First-principles data

Q: What does DFT-PBEsol give for trigonal neodymium aluminum germanide (NdAl2Ge2) in P-3m1, no. 164?
A: The conventional cell volume is 106.2 Å³ and the number of atoms in the cell is 5.